DFT results

| Crystal | Space group | Case | Functional | Remark | Highest stable charge [e] |
|---|---|---|---|---|---|
| 4H-SiC | P63mc | B on C's site next to Mg on Si's site | hybrid DFT (HSE06) | B_C–Mg_Si(+3) can rearrange into a lower defect; B_C–Mg_Si can rearrange into a lower defect; shallow levels aren't counted | 3 |